First-principles data

r2SCAN predicts that Mg<sub>2</sub>PdPt (P4/mmm) has a unit cell volume of 62.16 Å³ and a number of atoms in the cell of 4.

HSE06 predicts that RaCo<sub>2</sub>F<sub>6</sub> (Fm-3m) has a unit cell volume (Z = 4) of 549.0 Å³ and a volume per atom of 15.25 Å³.